Computed values

According to r²SCAN, O and P on each other's sites in γ-Zn3(PO4)2 in P21/c (charge: 0) (remark: ends as another defect, in which an exchanged atom lies far from the site that it was given) has a close anti-site pair energy of 11.97 eV.

At the r²SCAN level, Hf and Zr on each other's sites in Hf2ZrCu6 in P6/mmm (charge: 0) shows a close anti-site pair energy of 0.00 eV.